Computed values

Task: estimate the DFT (LDA) result for face-centered cubic Ar.
Answer: unit-cell volume 120.2 Å³, number of atoms in the cell 4 and volume per atom 30.05 Å³

Task: estimate the PBE+D3(BJ) result for orthorhombic NbMoSe4 in Pmma.
Answer: conventional cell volume 243.3 Å³ and number of formula units Z 2